DFT results

We ran r²SCAN on Li4HgAs2 [#12] and found that its unit cell volume is 483.8 Å³, its number of atoms in the cell is 28 and its volume per atom is 17.28 Å³. When V3WRh8 [C2/m] is calculated with GGA-PBEsol (remark: doubtful: it relaxed to a cell whose proportions differ from the given one's by over 8%), the unit cell volume (24 atoms) is 325.4 Å³. We ran r²SCAN on HgAlIO6 [#163] and found that its unit cell volume (Z = 2) is 218.7 Å³. When Li3CrTcO5 [#1] is calculated with r²SCAN+rVV10, the unit cell volume is 171.6 Å³, the number of formula units Z is 2 and the volume per atom is 8.580 Å³.